DFT results

According to DFT-r2SCAN, Y$_{4}$CuPSe$_{2}$ in No. 10 has a plasma energy ħω_p of 2.61 eV, a √⟨v_F²⟩ of 3.39 ×10⁵ m/s, a ρλ of 26.1 ×10⁻¹⁶ Ω m², a smallest principal plasma frequency of 2.17 eV, a maximum plasma frequency of 2.85 eV and a product of resistivity and electron mean free path along the most favourable axis of 22.3 ×10⁻¹⁶ Ω m².
At the DFT-r2SCAN level, Zr$_{3}$Cu$_{4}$Sn$_{6}$ in No. 139 shows a plasma energy ħω_p of 3.23 eV, a √⟨v_F²⟩ of 5.61 ×10⁵ m/s, a ρλ of 27.9 ×10⁻¹⁶ Ω m², a smallest principal plasma frequency of 2.13 eV, a maximum plasma frequency of 3.65 eV and a product of resistivity and electron mean free path along the most favourable axis of 22.2 ×10⁻¹⁶ Ω m².
At the r²SCAN+U level, Ba$_{2}$FePtO$_{6}$ in No. 166 shows a plasma energy ħω_p of 0.51 eV, a √⟨v_F²⟩ of 0.70 ×10⁵ m/s, a ρλ of 139 ×10⁻¹⁶ Ω m², a smallest principal plasma frequency of 0.40 eV, a maximum plasma frequency of 0.56 eV and a product of resistivity and electron mean free path along the most favourable axis of 122 ×10⁻¹⁶ Ω m².
At the r²SCAN+rVV10 level, Sc3SnTe2 in C2/m shows a plasma energy ħω_p of 3.49 eV, a √⟨v_F²⟩ of 5.63 ×10⁵ m/s, a ρλ of 23.1 ×10⁻¹⁶ Ω m², a smallest principal plasma frequency of 3.35 eV, a maximum plasma frequency of 3.56 eV and a product of resistivity and electron mean free path along the most favourable axis of 22.1 ×10⁻¹⁶ Ω m².
At the DFT-r2SCAN level, L12 TiCo$_{3}$ shows a plasma energy ħω_p of 4.67 eV, a √⟨v_F²⟩ of 3.39 ×10⁵ m/s, a ρλ of 8.96 ×10⁻¹⁶ Ω m² and a spin polarisation of the current of -53 %.
According to DFT-r2SCAN, Pd$_{7}$Cu$_{4}$In in No. 2 has a plasma energy ħω_p of 4.75 eV, a √⟨v_F²⟩ of 5.81 ×10⁵ m/s, a ρλ of 13.7 ×10⁻¹⁶ Ω m², a smallest principal plasma frequency of 3.99 eV, a maximum plasma frequency of 5.46 eV and a product of resistivity and electron mean free path along the most favourable axis of 11.0 ×10⁻¹⁶ Ω m².
According to DFT-r2SCAN, SrYAu$_{2}$Ga$_{2}$ in No. 164 has a plasma energy ħω_p of 4.14 eV, a √⟨v_F²⟩ of 5.71 ×10⁵ m/s, a ρλ of 17.3 ×10⁻¹⁶ Ω m², a smallest principal plasma frequency of 3.33 eV, a maximum plasma frequency of 4.49 eV and a product of resistivity and electron mean free path along the most favourable axis of 15.7 ×10⁻¹⁶ Ω m².
According to r²SCAN+rVV10, LaAg$_{2}$Bi$_{2}$ in No. 63 has a plasma energy ħω_p of 4.30 eV, a √⟨v_F²⟩ of 8.55 ×10⁵ m/s, a ρλ of 24.6 ×10⁻¹⁶ Ω m², a smallest principal plasma frequency of 1.89 eV, a maximum plasma frequency of 5.35 eV and a product of resistivity and electron mean free path along the most favourable axis of 16.5 ×10⁻¹⁶ Ω m².
According to DFT-r2SCAN, Pt$_{2}$Te in No. 12 has a plasma energy ħω_p of 5.96 eV, a √⟨v_F²⟩ of 7.88 ×10⁵ m/s, a ρλ of 11.5 ×10⁻¹⁶ Ω m², a smallest principal plasma frequency of 5.06 eV, a maximum plasma frequency of 7.38 eV and a product of resistivity and electron mean free path along the most favourable axis of 7.62 ×10⁻¹⁶ Ω m².
According to r²SCAN+U, Ac$_{2}$CoRhO$_{6}$ in No. 14 has a plasma energy ħω_p of 0.37 eV, a √⟨v_F²⟩ of 0.78 ×10⁵ m/s, a ρλ of 315 ×10⁻¹⁶ Ω m², a smallest principal plasma frequency of 0.33 eV, a maximum plasma frequency of 0.41 eV and a product of resistivity and electron mean free path along the most favourable axis of 262 ×10⁻¹⁶ Ω m².
According to DFT-r2SCAN, Ca2Mg6In3 in P-62m has a plasma energy ħω_p of 3.90 eV, a √⟨v_F²⟩ of 5.79 ×10⁵ m/s, a ρλ of 19.8 ×10⁻¹⁶ Ω m², a smallest principal plasma frequency of 3.26 eV, a maximum plasma frequency of 4.93 eV and a product of resistivity and electron mean free path along the most favourable axis of 12.3 ×10⁻¹⁶ Ω m².
At the DFT-r2SCAN level, Y$_{3}$IrPd$_{2}$In$_{3}$ in No. 189 shows a plasma energy ħω_p of 3.82 eV, a √⟨v_F²⟩ of 4.15 ×10⁵ m/s, a ρλ of 15.5 ×10⁻¹⁶ Ω m², a smallest principal plasma frequency of 3.58 eV, a maximum plasma frequency of 4.26 eV and a product of resistivity and electron mean free path along the most favourable axis of 11.7 ×10⁻¹⁶ Ω m².
At the DFT-r2SCAN level, Y$_{3}$Fe$_{2}$Ni$_{4}$ in No. 12 shows a plasma energy ħω_p of 2.06 eV, a √⟨v_F²⟩ of 2.09 ×10⁵ m/s, a ρλ of 26.3 ×10⁻¹⁶ Ω m², a smallest principal plasma frequency of 1.57 eV, a maximum plasma frequency of 2.45 eV and a product of resistivity and electron mean free path along the most favourable axis of 19.8 ×10⁻¹⁶ Ω m².
According to DFT-r2SCAN, Y$_{4}$PdPt$_{3}$ in No. 6 has a plasma energy ħω_p of 3.70 eV, a √⟨v_F²⟩ of 4.46 ×10⁵ m/s, a ρλ of 16.9 ×10⁻¹⁶ Ω m², a smallest principal plasma frequency of 3.02 eV, a maximum plasma frequency of 4.12 eV and a product of resistivity and electron mean free path along the most favourable axis of 13.9 ×10⁻¹⁶ Ω m².
According to DFT-r2SCAN, Zr4AuGe in P4/mcc has a plasma energy ħω_p of 2.93 eV, a √⟨v_F²⟩ of 2.72 ×10⁵ m/s, a ρλ of 17.2 ×10⁻¹⁶ Ω m², a smallest principal plasma frequency of 2.44 eV, a maximum plasma frequency of 3.72 eV and a product of resistivity and electron mean free path along the most favourable axis of 11.3 ×10⁻¹⁶ Ω m².
According to DFT-r2SCAN, Ta3Ru in Cmcm has a plasma energy ħω_p of 4.80 eV, a √⟨v_F²⟩ of 5.57 ×10⁵ m/s, a ρλ of 13.0 ×10⁻¹⁶ Ω m², a smallest principal plasma frequency of 4.20 eV, a maximum plasma frequency of 5.18 eV and a product of resistivity and electron mean free path along the most favourable axis of 11.3 ×10⁻¹⁶ Ω m².
According to DFT-r2SCAN, MnZn6 in Fm-3m has a plasma energy ħω_p of 4.39 eV, a √⟨v_F²⟩ of 7.67 ×10⁵ m/s and a ρλ of 20.9 ×10⁻¹⁶ Ω m².
According to DFT-r2SCAN, BiTh$_{2}$N$_{2}$ in No. 139 has a plasma energy ħω_p of 4.01 eV, a √⟨v_F²⟩ of 9.57 ×10⁵ m/s, a ρλ of 29.3 ×10⁻¹⁶ Ω m², a smallest principal plasma frequency of 0.31 eV, a maximum plasma frequency of 4.91 eV and a product of resistivity and electron mean free path along the most favourable axis of 19.6 ×10⁻¹⁶ Ω m².
According to DFT-r2SCAN, monoclinic TiRhCa$_{2}$O$_{6}$ in P2$_{1}$/c, monoclinic has a plasma energy ħω_p of 1.49 eV, a √⟨v_F²⟩ of 1.54 ×10⁵ m/s, a ρλ of 36.4 ×10⁻¹⁶ Ω m², a smallest principal plasma frequency of 1.37 eV, a maximum plasma frequency of 1.58 eV and a product of resistivity and electron mean free path along the most favourable axis of 33.7 ×10⁻¹⁶ Ω m².
At the DFT-r2SCAN level, CePdCd in No. 189 shows a plasma energy ħω_p of 3.05 eV, a √⟨v_F²⟩ of 3.07 ×10⁵ m/s, a ρλ of 17.9 ×10⁻¹⁶ Ω m², a smallest principal plasma frequency of 2.75 eV, a maximum plasma frequency of 3.57 eV and a product of resistivity and electron mean free path along the most favourable axis of 12.3 ×10⁻¹⁶ Ω m².
At the DFT-r2SCAN level, Ba$_{2}$Pt$_{5}$Au$_{12}$ in No. 166 shows a plasma energy ħω_p of 3.44 eV, a √⟨v_F²⟩ of 4.52 ×10⁵ m/s, a ρλ of 20.7 ×10⁻¹⁶ Ω m², a smallest principal plasma frequency of 3.22 eV, a maximum plasma frequency of 3.86 eV and a product of resistivity and electron mean free path along the most favourable axis of 18.0 ×10⁻¹⁶ Ω m².
According to DFT-r2SCAN, Zr$_{2}$Ag in No. 129 has a plasma energy ħω_p of 4.15 eV, a √⟨v_F²⟩ of 3.66 ×10⁵ m/s, a ρλ of 11.3 ×10⁻¹⁶ Ω m², a smallest principal plasma frequency of 3.35 eV, a maximum plasma frequency of 4.50 eV and a product of resistivity and electron mean free path along the most favourable axis of 9.54 ×10⁻¹⁶ Ω m².
At the DFT-r2SCAN level, Rh2WGa in P4/mmm shows a plasma energy ħω_p of 5.47 eV, a √⟨v_F²⟩ of 6.88 ×10⁵ m/s, a ρλ of 12.7 ×10⁻¹⁶ Ω m², a smallest principal plasma frequency of 5.45 eV, a maximum plasma frequency of 5.50 eV and a product of resistivity and electron mean free path along the most favourable axis of 12.7 ×10⁻¹⁶ Ω m².
According to DFT-r2SCAN, CaRh$_{2}$As$_{2}$ in No. 129 has a plasma energy ħω_p of 3.72 eV, a √⟨v_F²⟩ of 4.16 ×10⁵ m/s, a ρλ of 16.1 ×10⁻¹⁶ Ω m², a smallest principal plasma frequency of 1.76 eV, a maximum plasma frequency of 4.39 eV and a product of resistivity and electron mean free path along the most favourable axis of 11.7 ×10⁻¹⁶ Ω m².